First-principles data

When a film of SrSn(010) [Cmcm] on Cr(100) [Im-3m] is calculated with r2SCAN+rVV10, the interfacial work of separation is 1.31 J/m², the shortest film–substrate distance is 2.70 Å and the contact potential difference Φ(film) − Φ(substrate) is -1.76 eV.
When a film of La2O2Te(101) [I4/mmm] on BaTe2(112) [I4/mcm] is calculated with r2SCAN+rVV10, the interfacial work of separation is 0.81 J/m², the shortest film–substrate distance is 2.69 Å and the interface dipole (ID) is -1.82 eV.
When a film of Ir(111) [Fm-3m] on Bi2GeTe4(0001) [R-3m] is calculated with r2SCAN+rVV10 (remark: this method failed a lab check: work of separation), the interfacial work of separation is 1.70 J/m².
We ran r2SCAN+rVV10 on a film of Ta(110) [Im-3m] on OsAl2(001) [I4/mmm] (remark: this method failed a lab check: work of separation) and found that its interfacial work of separation is 3.74 J/m².
When Pmmn CuTe(001) on Pa-3 PdSb2(100) is calculated with r2SCAN+rVV10, the interfacial work of separation is 0.33 J/m², the shortest film–substrate distance is 3.18 Å and the contact potential difference Φ(film) − Φ(substrate) is 0.03 eV.
We ran r2SCAN+rVV10 on a film of SrCl2(111) [Fm-3m] on ZnTe(110) [F-43m] and found that its interfacial work of separation is 0.273 J/m², its shortest film–substrate distance is 2.47 Å and its interface dipole (ID) is -0.198 eV.
When a film of LiAlGe(110) [F-43m] on WSe2(0001) [P63/mmc] is calculated with r2SCAN+rVV10, the interfacial work of separation is 0.319 J/m², the shortest film–substrate distance is 2.82 Å and the interface dipole (ID) is -0.150 eV.
When a film of Pd(111) [Fm-3m] on FePd(101) [P4/mmm], coincidence cell 2 is calculated with r2SCAN+rVV10, the interfacial work of separation is 4.26 J/m², the shortest film–substrate distance is 2.63 Å and the contact potential difference Φ(film) − Φ(substrate) is 0.702 eV.